{"formula": "CN2VW2", "sg": "C2", "case": "at 15 GPa", "xc": "PBEsol+DMFT", "electronic heat capacity coefficient [mJ/(mol K²)]": 5.694}
{"formula": "CNb2Zn", "sg": "P63/mmc", "xc": "PBEsol+DMFT", "electronic heat capacity coefficient [mJ/(mol K²)]": 3.032}